Compound; Method; Remark; Ec − EF at the interface [eV]; EF − Ev at the interface [eV]
tetragonal Ta5Ge3(110)/tetragonal InGaSb2(100) [zincblende (110)]; r²SCAN+rVV10 with HSE06 band edges; this method failed a lab check: a barrier's change between two metals on one substrate; -0.10; 0.21